Crystal & Space group & System & Method & Remark & Result & expt. \\
\hline
Pd6SiBi2 & Immm, No. 71 & - & r²SCAN & - & reflectance (450 nm) 53 %; reflectance (550 nm) 57 %; reflectance (633 nm) 62 %; reflectance (650 nm) 63 % & - \\
ZrMg2BiO6 & R3, No. 146 & - & r²SCAN & - & electrons per atom (filled shells, O 2p) 5.1; band centre from the valence band top (filled shells, O 2p) -3.05 eV & - \\
Zn2AuAgZr2 & P-6m2, No. 187 & pressurized to 2.5 GPa & r²SCAN & - & volume 17.4 Å³/atom & - \\
half-Heusler MnNiSb & F-43m & - & optB88-vdW & - & net magnetic moment 1.33 μB/atom & saturation moment per atom = 1.33 μB (C1_b half-Heusler) \\
double perovskite Ca2NaIO6 & - & Cl substituting for O (ClO), 4e site (0.26, 0.73, 0.43), in equilibrium with the decomposition products of the host & r2SCAN with HSE06 band edges & - & formation energy with Fermi level at valence band top (charge +1) 0.60 eV; formation energy with Fermi level at valence band top (charge 0) 3.77 eV; formation energy with Fermi level at valence band top (charge -1) 7.40 eV & - \\
RhLa2Se & R-3m, No. 166 & - & r2SCAN+SOC & - & density of states within about 0.2 eV of the Fermi level 0.611 states/eV per atom; mean Fermi velocity 4.054 10⁵ m/s & - \\
BaSi6N8 & Imm2, No. 44 & hole-type charge carriers & r2SCAN with spin–orbit coupling & - & Seebeck coefficient at 600 K (doping 1e+18 per cm³) 755 μV/K; Seebeck coefficient at 600 K (doping 1e+19 per cm³) 556 μV/K; Seebeck coefficient at 600 K (doping 1e+20 per cm³) 359 μV/K; Seebeck coefficient at 600 K (doping 1e+21 per cm³) 168 μV/K & - \\
Zn3TeSe2 & Cc, No. 9 & - & HSE06 & - & electronic permittivity 6.53; refractive index 2.55; birefringence 0.004; reflectance below the gap 0.191; electronic polarisability 22.5 Å³ per formula unit & - \\
tetragonal VLaO4 & I4_1/amd, No. 141 & La 3d core-level photoemission, reference: fcc lanthanum, in space group 225 & r²SCAN & - & initial state part of the shift -3.69 eV & - \\
BaGeS3 & C2/m, No. 12 & - & r2SCAN+rVV10 & - & hole mass (at 19° from [10−1]) 0.60 m_e; hole mass (at 23° from [101]) 3.9 m_e; hole mass (along b) 4.5 m_e & - \\
H2SO4 & P2_1/c, No. 14 & - & r2SCAN+rVV10 shifted to the HSE06 gap & - & onset of direct absorption at 1 per μm 9.30 eV; computed onset above band gap 0.91 eV; onset of direct absorption at 10 per μm 10.14 eV; direct absorption at 589 nm 0.00 per μm; efficiency of an ideal solar cell 0.5 μm thick by direct absorption 0.0 % & - \\
La5AgGa4 & P4/mmm & - & r²SCAN & - & field gradient Vzz (Ag) -1.74 ×10²¹ V/m²; field gradient's asymmetry (Ag) 0.00 & - \\
Be4TeSe3 & P3m1 & (10-11) surface & r2SCAN+rVV10 & may be polar & surface energy 0.63 J/m2 & - \\
glassy HfO2 & - & C substituting for Hf (CHf) & HSE06 & this method failed its lab check; a learned potential made the glass; the carrier often lies away from the defect & standard deviation over sites of the transition level above valence band (+1/0) 0.15 eV & - \\
Sn2Zn3P4Te & I-4m2, No. 119 & - & r2SCAN+rVV10 & - & formation energy -0.31 eV/atom & - \\
glassy SiAlON (31.5 at.% Si, 8.4 at.% Al, 29.5 at.% O and 30.7 at.% N) & - & - & r2SCAN+rVV10 & a learned potential made the glass & harmonic heat capacity (100 K) 0.197 J/(g K); harmonic heat capacity (150 K) 0.353 J/(g K); harmonic heat capacity (200 K) 0.493 J/(g K); harmonic heat capacity (250 K) 0.614 J/(g K); harmonic heat capacity (300 K) 0.716 J/(g K); harmonic heat capacity (400 K) 0.869 J/(g K) & - \\
AlIrTiMg & F-43m, No. 216 & Ga substituting for Al (GaAl), in the growth environment that most promotes this defect & r2SCAN with HSE06 band edges & - & formation energy with Fermi level in mid gap 0.03 eV & - \\
Ga4Pt5Ba2 & Fmmm, No. 69 & - & r²SCAN & - & absorption of a small sphere in water (400 to 700 nm) 26 μm²/μm³; absorption of a small sphere in water (700 to 1350 nm) 4.8 μm²/μm³ & - \\
Gd2BaO4 & Fd-3m, No. 227 & 155Gd Mössbauer spectrum & r²SCAN & - & isomer shift against a source in SmPd3 (Gd) 0.52 mm/s; quadrupole coupling (Gd) -9.79 mm/s; field gradient Vzz (Gd) -22.2 ×10²¹ V/m²; field gradient's asymmetry (Gd) 0.00 & - \\
tetragonal BaHfN2 (001) with a cubic CaSe (100) overlayer & - & - & r2SCAN+rVV10 with HSE06 band edges & - & valence offset (film less substrate) 0.0613 eV; conduction offset (film less substrate) 0.766 eV & - \\
CdK2Br4 & C2/m, No. 12 & - & PET-OMAD-S (machine-learned potential) & - & bulk modulus 16 GPa & - \\
CdClI & P2_1/m, No. 11 & atomically thin sheet, 3 layers thick & r2SCAN+D3(BJ)+SOC & - & cleavage energy 0.17 J/m2 & - \\
CaGeS2 & Pmc2_1, No. 26 & - & r²SCAN & - & bulk over shear modulus 1.54; longitudinal sound speed 4.97 km/s; transverse sound speed 2.93 km/s; mean sound speed 3.25 km/s; Debye temperature 350 K; minimum lattice thermal conductivity 0.79 W/(m K) & - \\
dolomite CaMgC2O6 & - & native Mg interstitial (Mg_i) & r2SCAN with HSE06 band edges & further charges may be stable & zero phonon line (electron capture at charge +2) 3.66 eV; relaxation energy (electron capture at charge +2) 2.18 eV; mean phonon energy (electron capture at charge +2) 71 meV; lower bound on the Huang Rhys factor (electron capture at charge +2) 30.6; classical barrier to nonradiative capture (electron capture at charge +2) 0.25 eV; emission peak if radiative (electron capture at charge +2) 1.49 eV & - \\